Calculated properties

crystal & symmetry & theory & result \\
\hline
Cu2In & Fd-3m & LDA & conventional cell volume (24 atoms) 333.6 Å³; volume per atom 13.90 Å³ \\
LaYCd6 & P4/mmm & HSE06 & volume of the conventional unit cell (Z = 1) 193.5 Å³ \\
BeGa2O4 & Pnma & HSE06 & conventional cell volume 252.0 Å³; number of atoms in the cell 28; volume per atom 9.000 Å³ \\
K2UPuSe4 & P2/m & r2SCAN+rVV10 & unit-cell volume (8 atoms) 241.0 Å³; volume per atom 30.13 Å³ \\
fct CoPt & - & CHGNet 0.3.0 (machine-learned potential) & unit-cell volume 26.78 Å³; number of formula units Z 1 \\
AlB2-type lutetium diboride & - & r2SCAN & unit cell volume 33.33 Å³; number of atoms in the cell 3 \\
GaAl6Sb7 & I-4m2 & LDA & cell volume V 802.9 Å³; number of atoms in the cell 28 \\
VWCN & Pmm2 & MACE-MPA-0 (machine-learned potential) & unit cell volume 38.44 Å³; number of formula units Z 1; volume per atom 9.610 Å³ \\
CaMoS4 & I4_1/a & r2SCAN & volume of the conventional unit cell (Z = 4) 581.5 Å³ \\
MnMoFe2As4 & Pm & PBEsol & volume of the unit cell (8 atoms) 111.9 Å³; volume per atom 13.98 Å³ \\
RuBr2F & Immm & optB86b-vdW & cell volume 173.7 Å³; number of formula units Z 2 \\
silver indium telluride & Fdd2 & PET-OMat-S (machine-learned potential) & volume of the conventional unit cell (Z = 8) 1123 Å³ \\
TaGeSi & P3_212 & r2SCAN & volume of the unit cell (9 atoms) 136.9 Å³ \\
Sc5SnTe5 & C2/m & SevenNet-l3i5 (machine-learned potential) & unit-cell volume 616.8 Å³; number of formula units Z 2 \\
CsCl-type TmAu & Pm-3m & r2SCAN & unit-cell volume (2 atoms) 43.70 Å³ \\
ZnSb2 & P43212 & PBEsol & unit cell volume 732.5 Å³; number of atoms in the cell 24 \\
CuGaSTe & I212121 & PET-OMAD-S (machine-learned potential) & unit cell volume 356.9 Å³; number of formula units Z 4; volume per atom 22.31 Å³ \\
C15H6BrF4N & P-1 & r2SCAN+rVV10 & conventional cell volume 601.0 Å³; number of formula units Z 2 \\
KNa2Au3Sb2 & R-3m & PET-OMAD-S (machine-learned potential) & volume of the unit cell (hexagonal axes, Z = 3) 613.7 Å³ \\
Mg2Hg5S7 & R3m & PBEsol & volume of the unit cell (hexagonal axes) 1030 Å³; number of atoms in the cell 42 \\
TaVNbWO8 & Imm2 & r2SCAN & conventional cell volume (Z = 2) 264.9 Å³ \\
CH4N2Te & P4/nmm & r2SCAN+D3(BJ) & conventional cell volume 212.8 Å³; number of formula units Z 2 \\
HfZrSiGeO8 & I-4m2 & SevenNet-l3i5+D3(BJ) (machine-learned potential) & unit cell volume 274.1 Å³; number of formula units Z 2 \\
stibnite antimony sulfide & Pnma & r2SCAN+D3(BJ) & cell volume 492.2 Å³; number of atoms in the cell 20; volume per atom 24.61 Å³ \\